compound, space group, case, method, result
PuTlBr5, "C2/c, #15", -, r2SCAN+rVV10, VB effective density of states at 300 K 4e+19 cm⁻³; VB1–VB2 splitting in the spin channel of the VBM 0.00 eV; absolute VBM↑–VBM↓ separation 0.22 eV
InTlNa2S4, "P2/m, #10", "substitutional Se impurity at the S site (next to 2 In, 3 Na and 1 Tl), 1/16 substitution", SG4, ΔE_sub 0.2 eV